Calculated properties

Task: estimate the r2SCAN+rVV10 result for Mn substituting for Ru in RuIr3 (P63/mmc) (1 in 6).
Answer: density of states within about 0.4 eV of the Fermi energy 0.999 states/eV per atom, spin polarisation in the vicinity of the Fermi level 2.34 %, cell spin magnetic moment 2.724 μ_B and maximum local spin moment 3.634 μ_B

Task: estimate the DFT (LDA) result for orthorhombic YPtSi (Pnma).
Answer: density of states within about 0.4 eV of the Fermi energy 0.422 states/eV per atom